Calculated properties

Compound & Space group & Case & experimental value & Theory & Remark & ΔEf [eV atom⁻¹] \\
\hline
Rb₂PuO₅ & #123 & - & - & r2SCAN & - & -2.07 \\
NiTi₂Te₅ & #6 & - & - & r2SCAN+rVV10 & - & -0.67 \\
HfZr₃C₂As₂ & #156 & - & - & MACE-MPA-0 (machine-learned potential) & - & -1.00 \\
perovskite ErCrO₃ & - & - & - & r2SCAN+U & - & -3.27 \\
BaPtIn₃ & #107 & - & - & BLYP & - & -0.61 \\
Bi₂RuTiO₆ & #166 & - & - & PBEsol & - & -1.52 \\
BaV₄O₉ & #13 & - & - & r2SCAN+U & - & -2.67 \\
Ba5Nb4O15 & P-3m1 & - & - & r2SCAN & - & -3.21 \\
Si₅N₆ & #11 & - & - & r2SCAN & - & -1.01 \\
Ta₂NbB₄ & #71 & - & - & PET-OMat-S (machine-learned potential) & - & -0.78 \\
Rh₂PdSn & #123 & - & - & r2SCAN & - & -0.28 \\
Ti₂Ga₃B & #44 & - & - & AM05 & doubtful: it includes the strain energy of another functional's geometry & -0.22 \\
Sc₃MgRu & #51 & - & - & r2SCAN & - & -0.27 \\
NaAgAl₂S₂Te₂ & #5 & - & - & rMS-RPBEl & - & -0.73 \\
CaTaWO₆ & #102 & - & - & r2SCAN+U & - & -2.87 \\
A15 Mo3Si & Pm-3n & - & formation enthalpy = -116.4 kJ/mol (cubic) & PET-OMat-S (machine-learned potential) & - & -0.33 \\
PbB2O3F2 & P31m & - & - & PBEsol & doubtful: it includes the strain energy of another functional's geometry & -2.47 \\
Ge₄Si₅O₁₈ & #5 & - & - & r2SCAN & - & -2.45 \\
SnGeTe2 & R-3m & - & - & r2SCAN+rVV10 & - & -0.14 \\
Tl₂MnBr₃F & #71 & - & - & r2SCAN+U+rVV10 & - & -1.43 \\
Sn₂Pb₂S₃Se & #8 & - & - & vdW-DF3-opt1 & doubtful: it includes the strain energy of another functional's geometry & -0.58 \\
Al₃P₂As & #156 & - & - & rSCAN & doubtful: it includes the strain energy of another functional's geometry & -0.73 \\
In₂GaSbAs₂ & #44 & - & - & PET-OMAD-S (machine-learned potential) & - & -0.18 \\
BaPtGaSnGe & #38 & 2/2 SL & - & MACE-MPA-0 (machine-learned potential) & - & -0.67 \\